Computed values

Q: What does r2SCAN give for RhBi<sub>2</sub> [P2<sub>1</sub>/c]?
A: The L* is 80, the a* (CIELAB colour) is 0.00, the b* is -2 and the C* is 2.